formula; symmetry; theory; result
alpha-sodium metaaluminate; #166; r²SCAN; "volume of the conventional unit cell (hexagonal axes) 112.7 Å³; number of atoms in the cell 12"
YHf2NbO8; I-4; GGA-PBEsol; unit cell volume (Z = 2) 274.5 Å³